First-principles data

With r²SCAN, we obtain for Al₃MoHf₂ (P6₃/mmc) a ρ_calc of 8.44 g cm⁻³, an energy relative to the most stable decomposition products of 27 meV atom⁻¹, an energy of cohesion of 5.28 eV atom⁻¹ and a N(EF) of 0.77 per eV per atom.
With r2SCAN+SOC, we obtain for laitakarite (Bi₄Se₃) (remark: The undoped crystal's own electrons and holes change the coefficient by 10 μV/K or more up to 10²⁰ per cm³ at 300 K, up to 10²⁰ at 600 K and up to 10²¹ at 900 K, and the second set's often at heavier doping and lower temperature too. Those values, of which some even have their sign reversed, hang on the overlap, and on giving electrons and holes the same relaxation time. r2SCAN can close a real gap. HSE06 gives these bands no gap) a 300 K conductivity-to-relaxation-time ratio (undoped) of 33 ×10¹⁸ per Ω m s, a 600 K conductivity-to-relaxation-time ratio (undoped) of 32 ×10¹⁸ per Ω m s and a 900 K conductivity-to-relaxation-time ratio (undoped) of 35 ×10¹⁸ per Ω m s.
With r²SCAN, we obtain for Ga₄CoCa₂Ge₂ (I4/mmm) a mean interband ε″ (800–2500 nm) of 26.
With PBEsol+SOC, we obtain for YIr3B2 (P6/mmm) an electron-phonon resistivity at 300 K of 51.0 μΩ-cm.
Calculations on the brownmillerite Ba₂In₂O₅(100)/tetragonal Sr₃Ti₂O₇(001) heterojunction with r2SCAN+rVV10 with HSE06 band edges yield a band offset VBM(Ba₂In₂O₅) − VBM(Sr₃Ti₂O₇) of 0.89 eV and a band offset CBM(Ba₂In₂O₅) − CBM(Sr₃Ti₂O₇) of -0.38 eV.
With rVV10, we obtain for SnCdSeTe (R3m) a density of states N(E) averaged over approximately EF ± 0.2 eV of 0.124 states/eV per atom.
With r2SCAN+SOC, we obtain for Si₂BP (I4̄2d) (remark: The undoped crystal's own electrons and holes change the coefficient by 10 μV/K or more up to 10¹⁸ per cm³ at 600 K and up to 10¹⁹ at 900 K, and the second set's often at heavier doping and lower temperature too. Those values hang on the gap, and on giving electrons and holes the same relaxation time. r2SCAN usually makes a gap too narrow. HSE06 gives these bands a gap of 0.93 eV) an undoped Seebeck coefficient at room temperature of -56 μV K⁻¹, an undoped Seebeck coefficient at 600 K of -17 μV K⁻¹ and an undoped Seebeck coefficient at 900 K of 4 μV K⁻¹.
Calculations on alpha-Fe₅LiO₈ (for T = 300 K) with r2SCAN+U yield a median mean free path of heat-carrying phonons of 140 nm, a median phonon group velocity (heat-carrying modes) of 4.2 km/s and a median phonon scattering time for heat-carrying modes of 31 ps.
Calculations on a copper-on-tantalum antisite in NbTaCu₆Se₈ (F4̄3m) (optimal growth conditions for forming the defect) with r2SCAN with HSE06 band edges yield a defect formation energy at the valence band maximum (q = -1) of 2.22 eV, a defect formation energy at the valence band maximum (q = -2) of 4.22 eV and a defect formation energy at the valence band maximum (q = -3) of 6.99 eV.
With HISS, we obtain for Ni₂NbSi₂ (I4/mmm) a frequency of the lowest Γ-point optical mode (negative values denote imaginary frequencies) of 168.2 cm^-1.
Calculations on InIrTi₂ (P4/mmm) with r²SCAN yield an antiferromagnetic-to-paramagnetic transition temperature of 277 K, a mean-field transition temperature TMF of 363 K, a Weiss constant θ of 182 K and a magnon bandwidth of 519 meV.
With r2SCAN+D4, we obtain for Cu₂SiSe₃ (Cc) a heat of formation of -0.35 eV atom⁻¹.